{"compound": "MoCa2O4", "space_group": "Pbca", "method": "r2SCAN+U", "phonon mean free path at 50% cumulative lattice thermal conductivity at 300 K (BTE, r2SCAN+U) [nm]": 29.2, "four-phonon contribution to the total scattering rate of heat-carrying phonons at 300 K (BTE, r2SCAN+U) [%]": 4.9}
{"compound": "VCrO3", "space_group": "R3c", "method": "r2SCAN+U", "phonon mean free path at 50% cumulative lattice thermal conductivity at 300 K (BTE, r2SCAN+U) [nm]": 62.7, "four-phonon contribution to the total scattering rate of heat-carrying phonons at 300 K (BTE, r2SCAN+U) [%]": 2.0}